Calculated properties

TlCuThSe3 [Cmcm], Th vacancy by HSE → transition level above valence band (0/-3) 0.68 eV, transition level below conduction band (0/-3) 1.58 eV, transition level above valence band (-3/-4) 0.84 eV, transition level below conduction band (-3/-4) 1.42 eV
Ba2OTe [P4/nmm], K on Ba's site, site 2a at 0.75 0.25 0 by HSE (remark: further charges may be stable) → transition level above valence band (0/-1) 0.04 eV, transition level below conduction band (0/-1) 2.56 eV
glassy Ge₃₃.₃₃O₆₆.₆₇, manganese atom occupying a germanium site (Mn(Ge)), site-averaged by HSE (remark: this method failed its lab check; a learned potential made the glass) → transition level above valence band (+1/0) 1.79 eV, transition level below conduction band (+1/0) 3.44 eV, transition level above valence band (0/-1) 3.04 eV, transition level below conduction band (0/-1) 2.19 eV, transition level above valence band (-1/-2) 4.93 eV, transition level below conduction band (-1/-2) 0.29 eV
scheelite-type yttrium orthovanadate, vanadium vacancy defect (Va(V)) by HSE (remark: further charges may be stable) → transition level above valence band (+2/+1) 1.30 eV, transition level below conduction band (+2/+1) 3.10 eV, transition level above valence band (+1/-1) 2.53 eV, transition level below conduction band (+1/-1) 1.87 eV, transition level above valence band (-1/-2) 2.67 eV, transition level below conduction band (-1/-2) 1.73 eV
Sc2Se3 [Fddd], As on Se's site, site 32h at 0.12 0.37 0.21 by DD-RSH-CAM (remark: further charges may be stable) → transition level above valence band (+3/0) 0.23 eV, transition level below conduction band (+3/0) 1.48 eV, transition level above valence band (0/-1) 0.61 eV, transition level below conduction band (0/-1) 1.10 eV
orthorhombic scandium molybdate, interstitial hydrogen (Hᵢ) by r²SCAN with HSE06 band edges → transition level above valence band (+1/0) 4.16 eV, transition level below conduction band (+1/0) 0.99 eV, transition level above valence band (0/-1) 4.84 eV, transition level below conduction band (0/-1) 0.30 eV
monoclinic Y₅ScN₆ [No. 12], interstitial hydrogen (Hᵢ) by HSE → transition level above valence band (+1/0) 1.07 eV, transition level below conduction band (+1/0) 0.00 eV
Li3BO3 [P21/c], interstitial H by HSE → transition level above valence band (+1/-1) 4.03 eV, transition level below conduction band (+1/-1) 3.24 eV
monoclinic tantalum pentoxide [No. 8], titanium atom occupying a tantalum lattice site (Ti(Ta)), at (0.48, 0, 0.45), Wyckoff 2a by HSE → transition level above valence band (-1/-2) 4.10 eV, transition level below conduction band (-1/-2) 0.53 eV
MoO3-II [P21/m], Ho on Mo's site by HSE (remark: 4f levels left out) → transition level above valence band (0/-1) 2.31 eV, transition level below conduction band (0/-1) 1.23 eV, transition level above valence band (-1/-3) 2.65 eV, transition level below conduction band (-1/-3) 0.89 eV
Hf7ZrO16 [P-1], Al on Zr's site by DD-RSH-CAM → transition level above valence band (+1/0) 1.59 eV, transition level below conduction band (+1/0) 5.11 eV, transition level above valence band (0/-1) 1.83 eV, transition level below conduction band (0/-1) 4.87 eV
orthorhombic Y₂TeSe₂ [No. 71], interstitial hydrogen (Hᵢ) by HSE → transition level above valence band (+1/-1) 1.45 eV, transition level below conduction band (+1/-1) 0.69 eV
triclinic SrY₂Si₃O₁₀ [No. 2], aluminum atom occupying a silicon lattice site (Al(Si)), 2i site at (0.17, 0.86, 0.33) by r²SCAN with HSE06 band edges (remark: further charges may be stable) → transition level above valence band (0/-1) 1.53 eV, transition level below conduction band (0/-1) 5.28 eV
Al4C2SeS [I-4], Si on Al's site by HSE → transition level above valence band (+1/0) 2.24 eV, transition level below conduction band (+1/0) 0.04 eV
tetragonal CuHg₂AlS₄ [No. 82], copper-on-mercury antisite defect (Cu(Hg)), crystallographic site 2b, atomic coordinates (0, 0, 0.5) by DD-RSH-CAM (remark: further charges may be stable) → transition level above valence band (0/-1) 1.31 eV, transition level below conduction band (0/-1) 0.46 eV
tetragonal SrGaAlS₄ [No. 125], magnesium atom occupying an aluminum lattice site (Mg(Al)) by r²SCAN with HSE06 band edges (remark: further charges may be stable) → transition level above valence band (0/-1) 0.95 eV, transition level below conduction band (0/-1) 2.79 eV